Simulation summary

With SevenNet-l3i5+D3(BJ) (machine-learned potential), we obtain for ZnCdAl$_2$Cl$_8$ [P1] a volume of the conventional unit cell of 329.1 Å³, a number of formula units Z of 1 and a volume per atom of 27.43 Å³.

With r2SCAN, we obtain for Cs$_2$TiF$_6$ [Fm$\bar{3}$m] a volume of the conventional unit cell (36 atoms) of 737.3 Å³.

With PBE, we obtain for NaAgSc2TeSe3 [Pmmm] a volume of the conventional unit cell (8 atoms) of 184.4 Å³.

With PBEsol, we obtain for CsRbPtH$_2$ [R3m] a volume of the conventional unit cell (hexagonal axes) of 431.6 Å³, a number of atoms in the cell of 15 and a volume per atom of 28.77 Å³.